ScZrNiSi₂ in C2/m | r2SCAN meta-GGA | ⟨V_Bader⟩(Sc): 10.6 Å³ | ⟨V_Bader⟩(Zr): 15.6 Å³ | ⟨V_Bader⟩(Ni): 15.2 Å³ | ⟨V_Bader⟩(Si): 19.3 Å³